Within r2SCAN with HSE06 band edges, P_Se in iron diselenide (space group Pa3̄) is found to have an E(-/0) - E_VBM of 1.49 eV and an E_CBM - E(-/0) of 0.09 eV.
F_O in scheelite-type calcium selenate was studied in HSE06, where its E(0/+) - E_VBM equals 2.65 eV, its E_CBM - E(0/+) equals 3.13 eV, its E(-/0) - E_VBM equals 2.75 eV and its E_CBM - E(-/0) equals 3.02 eV.
P on Se's site in Nb2Se9 (space group P-1) (site 2i at 0.08 0.84 0.17) was studied in DD-RSH-CAM, where its E(-/0) - E_VBM equals 1.03 eV and its E_CBM - E(-/0) equals 0.61 eV.
Oᵢ in M'-lutetium orthotantalate was studied in HSE06 (remark: further charges may be stable), where its E(0/2+) - E_VBM equals 0.78 eV, its E_CBM - E(0/2+) equals 4.98 eV, its E(2-/0) - E_VBM equals 2.65 eV and its E_CBM - E(2-/0) equals 3.10 eV.
N on O's site in NbO(AsO4) (space group P4/n) (site 8g at 0.05 0.7 0.77) was studied in HSE06 (remark: further charges may be stable), where its E(0/3+) - E_VBM equals 2.15 eV, its E_CBM - E(0/3+) equals 2.69 eV, its E(-/0) - E_VBM equals 2.21 eV and its E_CBM - E(-/0) equals 2.63 eV.
Electrons trapped by the film itself in amorphous Al2O3 (mean over sites) was studied in HSE06 (remark: this method failed its lab check; a learned potential made the glass), where its E(2-/-) - E_VBM equals 4.94 eV, its E_CBM - E(2-/-) equals 0.52 eV, its E(2-/0) - E_VBM equals 5.35 eV and its E_CBM - E(2-/0) equals 0.11 eV.
Within HSE06, O_F in Sn₂CaF₆ (space group P1̄) (site 2i at 0.41 0.94 0.11) (remark: further charges may be stable) is found to have an E(+/3+) - E_VBM of 0.38 eV, an E_CBM - E(+/3+) of 3.92 eV, an E(-/+) - E_VBM of 1.64 eV and an E_CBM - E(-/+) of 2.66 eV.
Cr on Mo's site in alpha-MoO3 (space group Pnma) was studied in DD-RSH-CAM, where its E(2-/-) - E_VBM equals 4.54 eV and its E_CBM - E(2-/-) equals 0.14 eV.
Al vacancy in Ag2AlBSe4 (space group I-4) was studied in r2SCAN with HSE06 band edges (remark: further charges may be stable), where its E(+/2+) - E_VBM equals 0.40 eV and its E_CBM - E(+/2+) equals 1.97 eV.
Ga vacancy in Zr2Pt2GaSb (space group I-42d) was studied in DD-RSH-CAM, where its E(0/+) - E_VBM equals 0.36 eV, its E_CBM - E(0/+) equals 0.85 eV, its E(-/0) - E_VBM equals 0.71 eV, its E_CBM - E(-/0) equals 0.51 eV, its E(2-/-) - E_VBM equals 0.82 eV and its E_CBM - E(2-/-) equals 0.40 eV.
Al on Zn's site in Cd3ZnTe4 (space group P-43m) was studied in r2SCAN+rVV10 with HSE06 band edges, where its E(0/+) - E_VBM equals 1.70 eV and its E_CBM - E(0/+) equals 0.01 eV.
Within HSE06, Ni_Zn in cubic spinel zinc thioindate is found to have an E(0/3+) - E_VBM of 0.18 eV, an E_CBM - E(0/3+) of 2.18 eV, an E(-/0) - E_VBM of 1.92 eV and an E_CBM - E(-/0) of 0.44 eV.
Y_Si in 3C-carborundum was studied in HSE06, where its E(0/+) - E_VBM equals 0.47 eV, its E_CBM - E(0/+) equals 1.76 eV, its E(-/0) - E_VBM equals 0.96 eV and its E_CBM - E(-/0) equals 1.27 eV.
Se vacancy in Ag2InGaTe2Se2 (space group C2) was studied in HSE06 (remark: further charges may be stable), where its E(0/2+) - E_VBM equals 0.41 eV and its E_CBM - E(0/2+) equals 0.74 eV.
Interstitial N in MgCN2 (space group R-3m) was studied in DD-RSH-CAM, where its E(0/+) - E_VBM equals 0.84 eV, its E_CBM - E(0/+) equals 5.89 eV, its E(-/0) - E_VBM equals 3.51 eV, its E_CBM - E(-/0) equals 3.22 eV, its E(3-/-) - E_VBM equals 4.77 eV and its E_CBM - E(3-/-) equals 1.96 eV.
Within DD-RSH-CAM, Va_S in Zn₂HgMgS₄ (space group I4̄2m) is found to have an E(0/2+) - E_VBM of 1.59 eV and an E_CBM - E(0/2+) of 1.71 eV.
Sb on Ba's site in BaSbO(BO3) (space group Pnma) was studied in r2SCAN with HSE06 band edges, where its E(3-/+) - E_VBM equals 2.99 eV and its E_CBM - E(3-/+) equals 1.85 eV.
I on Te's site in InSiTe3 (space group P-31m) was studied in DD-RSH-CAM (remark: further charges may be stable), where its E(0/+) - E_VBM equals 1.03 eV and its E_CBM - E(0/+) equals 0.02 eV.
Si_P in CdSbP (space group C2) was studied in r2SCAN+rVV10 with HSE06 band edges, where its E(-/0) - E_VBM equals 0.01 eV and its E_CBM - E(-/0) equals 0.71 eV.
Within DD-RSH-CAM, Al_Hf in Hf₂ON₂ (space group P1) (site 1a at 0.3 0.04 0.75) (remark: further charges may be stable) is found to have an E(-/0) - E_VBM of 0.77 eV and an E_CBM - E(-/0) of 2.77 eV.
Sm_Ba in dolomite-type barium titanium borate (space group R3̄) was studied in r2SCAN with HSE06 band edges (remark: further charges may be stable; The perfect crystal gains by a distortion that a defect or a carrier set off in another calculation, so it is probably unstable at 0 K, and these numbers are for the undistorted form; 4f levels left out), where its E(0/+) - E_VBM equals 3.28 eV and its E_CBM - E(0/+) equals 0.96 eV.
Within r2SCAN+rVV10 with HSE06 band edges, Va_Sb in Sb₃AsSe₆ (space group P2₁/m) (site 2e at 0.43 0.25 0.86) is found to have an E(-/0) - E_VBM of 0.00 eV, an E_CBM - E(-/0) of 0.39 eV, an E(2-/-) - E_VBM of 0.01 eV, an E_CBM - E(2-/-) of 0.38 eV, an E(3-/2-) - E_VBM of 0.03 eV and an E_CBM - E(3-/2-) of 0.37 eV.
Y_Ba in dibarium silicide (space group Pnma) (site 4c at 0.15 0.25 0.58) was studied in r2SCAN with HSE06 band edges (remark: further charges may be stable), where its E(0/+) - E_VBM equals 0.30 eV and its E_CBM - E(0/+) equals 0.00 eV.
Within r2SCAN+rVV10 with HSE06 band edges, Va_Se in ordered Mg₀.₂₅Hg₀.₇₅Se (space group P4̄3m) (remark: further charges may be stable) is found to have an E(0/2+) - E_VBM of 0.67 eV and an E_CBM - E(0/2+) of 0.10 eV.
Cl_O in pyrochlore bismuth platinate (site 48f at 0.42 0.12 0.12) was studied in r2SCAN with HSE06 band edges (remark: further charges may be stable), where its E(0/+) - E_VBM equals 1.49 eV and its E_CBM - E(0/+) equals 0.60 eV.
Sn_S in SnHfS₃ (space group Pnma) (site 4c at 0.17 0.25 0.49) was studied in HSE06 (remark: further charges may be stable), where its E(0/+) - E_VBM equals 1.08 eV, its E_CBM - E(0/+) equals 0.59 eV, its E(-/0) - E_VBM equals 1.13 eV, its E_CBM - E(-/0) equals 0.54 eV, its E(2-/-) - E_VBM equals 1.34 eV and its E_CBM - E(2-/-) equals 0.33 eV.
Mg on Na's site in RbNaS (space group P4/nmm) was studied in DD-RSH-CAM (remark: further charges may be stable), where its E(0/+) - E_VBM equals 4.69 eV and its E_CBM - E(0/+) equals 0.08 eV.
Within r2SCAN with HSE06 band edges, Li_Ca in AgCaP (space group P6̄2m) is found to have an E(-/0) - E_VBM of 0.02 eV and an E_CBM - E(-/0) of 0.13 eV.
Al on Sn's site in Zn2SnSiAs4 (space group I-4) was studied in r2SCAN with HSE06 band edges, where its E(-/0) - E_VBM equals 0.02 eV and its E_CBM - E(-/0) equals 1.34 eV.
Within DD-RSH-CAM, Hᵢ in W₂Sr₃O₉ (space group C2/c) is found to have an E(0/+) - E_VBM of 4.43 eV, an E_CBM - E(0/+) of 1.02 eV, an E(-/0) - E_VBM of 4.99 eV and an E_CBM - E(-/0) of 0.46 eV.
Mg_Ga in ordered In₀.₂₅Ga₀.₇₅N (space group Cm) (site 2a at 0.75 0 0.09) was studied in r2SCAN with HSE06 band edges, where its E(-/0) - E_VBM equals 0.07 eV and its E_CBM - E(-/0) equals 2.11 eV.
Within r2SCAN+rVV10 with HSE06 band edges, N_S in SnAg₂BaSeS₃ (space group P1) (site 1a at 0.17 0.06 0.51) is found to have an E(-/0) - E_VBM of 0.04 eV and an E_CBM - E(-/0) of 1.17 eV.